DFT results

Crystal, Symmetry, Functional, ⟨d⟩ from the Rb site to its 6 NNs [angstrom]
C2 O2 Rb1, "C2/m, No. 12", PBEsol, 2.913